Simulation summary

Within r2SCAN, scheelite-type SrCrO<sub>4</sub> is found to have a cell volume V (Z = 4) of 331.9 Å³.
Within rev-vdW-DF2, CsKRb<sub>2</sub>Li<sub>4</sub>Te<sub>4</sub> in I4mm, tetragonal is found to have a unit cell volume (24 atoms) of 770.4 Å³.
Within r2SCAN+rVV10, SiSb in C2/m, monoclinic is found to have a volume of the unit cell (Z = 12) of 672.2 Å³.
Within PBE, LaGa<sub>2</sub>Al<sub>2</sub> in I4/mmm, tetragonal is found to have a unit cell volume of 206.1 Å³ and a number of formula units Z of 2.
Within HSE06, NaPb3Ta2O9 in P-3m1 is found to have a cell volume (15 atoms) of 208.0 Å³.
WNiPt in P2<sub>1</sub>/m, monoclinic was studied in r2SCAN, where its unit cell volume equals 82.50 Å³ and its number of formula units Z equals 2.
AuIn<sub>2</sub> in P-3m1, trigonal was studied in PET-OMAD-S (machine-learned potential), where its unit-cell volume (3 atoms) equals 67.52 Å³ and its volume per atom equals 22.51 Å³.
BiPd<sub>2</sub>O<sub>4</sub> in I4<sub>1</sub>/a, tetragonal was studied in r2SCAN, where its volume of the unit cell (28 atoms) equals 348.3 Å³.